Within PBE, In2GaAlAs4 in Pm is found to have a cell volume V of 211.6 Å³, a number of formula units Z of 1 and a volume per atom of 26.45 Å³.

aluminum (Al) in P4132 was studied in PBEsol, where its cell volume V (20 atoms) equals 333.9 Å³.

Within r2SCAN+rVV10, intermetallic TiRuAl4 in Amm2 is found to have a cell volume V of 177.3 Å³ and a number of formula units Z of 2.

wurtzite copper(I) chloride was studied in revPBE, where its cell volume V equals 84.36 Å³, its number of formula units Z equals 2 and its volume per atom equals 21.09 Å³.

C14H10S5 in P-1 was studied in r2SCAN+rVV10, where its cell volume V equals 677.4 Å³ and its number of formula units Z equals 2.

Within r2SCAN+U, Ti4O3F9 in C2 is found to have a cell volume V of 435.5 Å³, a number of formula units Z of 2 and a volume per atom of 13.61 Å³.

Ag5Ga2Al2 in C2/m was studied in r²SCAN, where its cell volume V (18 atoms) equals 305.8 Å³ and its volume per atom equals 16.99 Å³.

Ga4BN2P3 in R3m was studied in PET-OMAD-S (machine-learned potential), where its cell volume V (hexagonal axes) equals 457.6 Å³, its number of formula units Z equals 3 and its volume per atom equals 15.25 Å³.

Cd(NO3)Br in P21 was studied in r2SCAN+rVV10, where its cell volume V equals 191.5 Å³, its number of formula units Z equals 2 and its volume per atom equals 15.96 Å³.

copper bismuth oxide (Bi2CuO4) in P4/ncc was studied in r2SCAN+U+rVV10, where its cell volume V (Z = 4) equals 413.3 Å³ and its volume per atom equals 14.76 Å³.

Within r2SCAN0, Al2HfO5 in Cmcm is found to have a cell volume V of 348.2 Å³ and a number of formula units Z of 4.

Within r²SCAN, K2SiO2S in P-1 is found to have a cell volume V of 242.9 Å³ and a number of formula units Z of 2.